| compound | symmetry | functional | remark | result |
|---|---|---|---|---|
| ZrRhPt | P63/mmc | DFT-PBEsol | - | cell volume (Z = 2) 97.22 Å³; volume per atom 16.20 Å³ |
| CsBaTaO$_{4}$ | #129 | r2SCAN+rVV10 | - | cell volume V (Z = 2) 237.6 Å³ |
| Ta3Ni2 | I4/mmm | r2SCAN+rVV10 | - | cell volume V (Z = 2) 149.2 Å³ |
| monoclinic LiScN2O7 | C2 | SevenNet-0 (machine-learned potential) | - | cell volume (22 atoms) 223.5 Å³ |
| AgTe$_{2}$ | #205 | r2SCAN+rVV10 | - | unit cell volume (Z = 4) 337.1 Å³; volume per atom 28.09 Å³ |
| 2H-NbS2 | P63/mmc | DFT (LDA) | - | cell volume V (6 atoms) 105.5 Å³ |
| elemental phosphorus | #166 | r2SCAN+D3(BJ) | - | unit-cell volume (hexagonal axes) 615.2 Å³; number of atoms in the cell 24 |
| Be$_{2}$HgZn$_{2}$Se$_{5}$ | #160 | DFT-PBEsol | - | volume of the conventional unit cell (hexagonal axes, 30 atoms) 640.8 Å³ |
| Cd$_{7}$Sn$_{3}$ | #12 | PET-OMat-S (machine-learned potential) | - | unit cell volume (20 atoms) 494.4 Å³ |
| NiPd$_{7}$Cu$_{2}$ | #38 | hybrid DFT (HSE06) | doubtful | cell volume (Z = 2) 283.1 Å³ |
| PtNi$_{3}$GeSi$_{3}$ | #6 | DFT-PBEsol | - | unit-cell volume (8 atoms) 103.6 Å³ |
| SrMg$_{11}$Pd | #12 | DFT (r2SCAN) | - | unit cell volume (26 atoms) 606.8 Å³; volume per atom 23.34 Å³ |
| InAuAlAs$_{3}$ | #8 | PBE+D3(BJ) | - | unit-cell volume (12 atoms) 302.0 Å³ |
| NiTi$_{2}$Te$_{4}$ | #12 | r2SCAN+rVV10 | - | cell volume (14 atoms) 316.3 Å³ |
| GaSeBr | #58 | HSE06+D3 | - | unit cell volume (Z = 4) 320.4 Å³ |
| Tl$_{2}$PdCl$_{3}$Br | #38 | DFT (r2SCAN) | - | conventional cell volume (14 atoms) 445.3 Å³ |